First-principles data

Q: What does DFT-r2SCAN give for AsCrLiO4 (Pnma)?
A: The net magnetic moment per formula unit is 0.00 μB.

Task: estimate the DFT-r2SCAN result for Ti4BN3 (Cmcm).
Answer: net magnetic moment per formula unit 0.00 μB